Simulation summary

TiGeSe (P4/nmm)
functional: r²SCAN
400–700 nm absorption cross section per volume of a sphere in water in the small-particle limit: 8.4 μm²/μm³
700–1350 nm absorption cross section per volume of a sphere in water in the small-particle limit: 3.0 μm²/μm³

rhombohedral GaSnO$_2$ (R$\bar{3}$m, #166)
functional: r²SCAN
400–700 nm absorption cross section per volume of a sphere in water in the small-particle limit: 45 μm²/μm³
700–1350 nm absorption cross section per volume of a sphere in water in the small-particle limit: 0.82 μm²/μm³

hexagonal YRh$_6$P$_4$ (P$\bar{6}$, #174)
functional: r²SCAN
400–700 nm absorption cross section per volume of a sphere in water in the small-particle limit: 12 μm²/μm³
700–1350 nm absorption cross section per volume of a sphere in water in the small-particle limit: 4.3 μm²/μm³

orthorhombic NbW$_2$Mo (Immm, #71)
functional: r²SCAN
400–700 nm absorption cross section per volume of a sphere in water in the small-particle limit: 11 μm²/μm³
700–1350 nm absorption cross section per volume of a sphere in water in the small-particle limit: 4.1 μm²/μm³

Sc2HfZr6 (C2/m)
functional: r²SCAN
400–700 nm absorption cross section per volume of a sphere in water in the small-particle limit: 15 μm²/μm³
700–1350 nm absorption cross section per volume of a sphere in water in the small-particle limit: 4.7 μm²/μm³

Pd5Ag6 (C2/m)
functional: r²SCAN
400–700 nm absorption cross section per volume of a sphere in water in the small-particle limit: 21 μm²/μm³
700–1350 nm absorption cross section per volume of a sphere in water in the small-particle limit: 5.9 μm²/μm³

tetragonal Ca$_2$Pt$_4$ZnSi$_3$ (P$\bar{4}$m2, #115)
functional: r²SCAN
400–700 nm absorption cross section per volume of a sphere in water in the small-particle limit: 25 μm²/μm³
700–1350 nm absorption cross section per volume of a sphere in water in the small-particle limit: 5.9 μm²/μm³

hexagonal Ba$_2$SrGa$_2$Al$_3$ (P6$_3$/mmc, #194)
functional: r²SCAN
400–700 nm absorption cross section per volume of a sphere in water in the small-particle limit: 14 μm²/μm³
700–1350 nm absorption cross section per volume of a sphere in water in the small-particle limit: 4.6 μm²/μm³

hexagonal Hf$_4$C$_2$BiSe (P$\bar{6}$m2, #187)
functional: r²SCAN
400–700 nm absorption cross section per volume of a sphere in water in the small-particle limit: 19 μm²/μm³
700–1350 nm absorption cross section per volume of a sphere in water in the small-particle limit: 5.4 μm²/μm³

tetragonal Y$_2$Ni$_2$Ag (P4/mbm, #127)
functional: r²SCAN
400–700 nm absorption cross section per volume of a sphere in water in the small-particle limit: 20 μm²/μm³
700–1350 nm absorption cross section per volume of a sphere in water in the small-particle limit: 5.0 μm²/μm³

rhombohedral Mg$_8$InBi$_6$ (R$\bar{3}$, #148)
functional: r2SCAN+rVV10
400–700 nm absorption cross section per volume of a sphere in water in the small-particle limit: 7.5 μm²/μm³
700–1350 nm absorption cross section per volume of a sphere in water in the small-particle limit: 2.5 μm²/μm³

orthorhombic CaAgGa (Pnma, #62)
functional: r²SCAN
400–700 nm absorption cross section per volume of a sphere in water in the small-particle limit: 22 μm²/μm³
700–1350 nm absorption cross section per volume of a sphere in water in the small-particle limit: 6.1 μm²/μm³

monoclinic Y$_6$SiS$_5$ (C2/m, #12)
functional: r²SCAN
400–700 nm absorption cross section per volume of a sphere in water in the small-particle limit: 26 μm²/μm³
700–1350 nm absorption cross section per volume of a sphere in water in the small-particle limit: 22 μm²/μm³

hexagonal LaAl$_5$ (P6/mmm, #191)
functional: r²SCAN
400–700 nm absorption cross section per volume of a sphere in water in the small-particle limit: 10 μm²/μm³
700–1350 nm absorption cross section per volume of a sphere in water in the small-particle limit: 2.6 μm²/μm³

monoclinic Sr$_3$La$_2$N$_4$ (C2/m, #12)
functional: r²SCAN
400–700 nm absorption cross section per volume of a sphere in water in the small-particle limit: 11 μm²/μm³
700–1350 nm absorption cross section per volume of a sphere in water in the small-particle limit: 4.8 μm²/μm³

Pd7Pt2 (P-31m)
functional: r²SCAN
400–700 nm absorption cross section per volume of a sphere in water in the small-particle limit: 13 μm²/μm³
700–1350 nm absorption cross section per volume of a sphere in water in the small-particle limit: 2.6 μm²/μm³

orthorhombic Ni$_2$CuAl (Cmmm, #65)
functional: r²SCAN
400–700 nm absorption cross section per volume of a sphere in water in the small-particle limit: 21 μm²/μm³
700–1350 nm absorption cross section per volume of a sphere in water in the small-particle limit: 4.6 μm²/μm³

Mg3Ir4Ga4 (Immm)
functional: r²SCAN
400–700 nm absorption cross section per volume of a sphere in water in the small-particle limit: 14 μm²/μm³
700–1350 nm absorption cross section per volume of a sphere in water in the small-particle limit: 5.0 μm²/μm³

Ca4AuGa (C2/c)
functional: r²SCAN
400–700 nm absorption cross section per volume of a sphere in water in the small-particle limit: 49 μm²/μm³
700–1350 nm absorption cross section per volume of a sphere in water in the small-particle limit: 6.0 μm²/μm³

monoclinic Sr$_3$Ga$_2$Ge$_4$ (C2/m, #12)
functional: r²SCAN
400–700 nm absorption cross section per volume of a sphere in water in the small-particle limit: 9.2 μm²/μm³
700–1350 nm absorption cross section per volume of a sphere in water in the small-particle limit: 3.1 μm²/μm³

monoclinic Y$_3$In$_2$Al$_2$ (C2/m, #12)
functional: r²SCAN
400–700 nm absorption cross section per volume of a sphere in water in the small-particle limit: 18 μm²/μm³
700–1350 nm absorption cross section per volume of a sphere in water in the small-particle limit: 6.6 μm²/μm³

YSc2Au6 (C2/m)
functional: r²SCAN
400–700 nm absorption cross section per volume of a sphere in water in the small-particle limit: 16 μm²/μm³
700–1350 nm absorption cross section per volume of a sphere in water in the small-particle limit: 6.7 μm²/μm³

tetragonal Ga$_3$Sn$_5$ (P4/mmm, #123)
functional: r²SCAN
400–700 nm absorption cross section per volume of a sphere in water in the small-particle limit: 4.4 μm²/μm³
700–1350 nm absorption cross section per volume of a sphere in water in the small-particle limit: 0.85 μm²/μm³

YScMg14 (P4/mmm)
functional: r²SCAN
400–700 nm absorption cross section per volume of a sphere in water in the small-particle limit: 13 μm²/μm³
700–1350 nm absorption cross section per volume of a sphere in water in the small-particle limit: 2.8 μm²/μm³

V2Ru3Rh3 (Pmmm)
functional: r²SCAN
400–700 nm absorption cross section per volume of a sphere in water in the small-particle limit: 5.7 μm²/μm³
700–1350 nm absorption cross section per volume of a sphere in water in the small-particle limit: 2.4 μm²/μm³

hexagonal Sc$_2$S (P6$_3$/mmc, #194)
functional: r²SCAN
400–700 nm absorption cross section per volume of a sphere in water in the small-particle limit: 20 μm²/μm³
700–1350 nm absorption cross section per volume of a sphere in water in the small-particle limit: 6.9 μm²/μm³

cubic Ba$_6$Sr$_2$RhPt (Fm$\bar{3}$m, #225)
functional: r²SCAN
400–700 nm absorption cross section per volume of a sphere in water in the small-particle limit: 33 μm²/μm³
700–1350 nm absorption cross section per volume of a sphere in water in the small-particle limit: 9.3 μm²/μm³

monoclinic LaMg$_9$Ag$_3$ (C2/m, #12)
functional: r²SCAN
400–700 nm absorption cross section per volume of a sphere in water in the small-particle limit: 17 μm²/μm³
700–1350 nm absorption cross section per volume of a sphere in water in the small-particle limit: 3.7 μm²/μm³

SrPtZnGe2 (I-4m2)
functional: r²SCAN
400–700 nm absorption cross section per volume of a sphere in water in the small-particle limit: 14 μm²/μm³
700–1350 nm absorption cross section per volume of a sphere in water in the small-particle limit: 11 μm²/μm³

hexagonal NpB$_2$ (P6/mmm, #191)
functional: r²SCAN
400–700 nm absorption cross section per volume of a sphere in water in the small-particle limit: 14 μm²/μm³
700–1350 nm absorption cross section per volume of a sphere in water in the small-particle limit: 4.4 μm²/μm³

hexagonal Y$_3$RhAg$_2$In$_3$ (P$\bar{6}$2m, #189)
functional: r²SCAN
400–700 nm absorption cross section per volume of a sphere in water in the small-particle limit: 17 μm²/μm³
700–1350 nm absorption cross section per volume of a sphere in water in the small-particle limit: 7.3 μm²/μm³

A15 Nb$_3$Ga
functional: r²SCAN
400–700 nm absorption cross section per volume of a sphere in water in the small-particle limit: 11 μm²/μm³
700–1350 nm absorption cross section per volume of a sphere in water in the small-particle limit: 4.7 μm²/μm³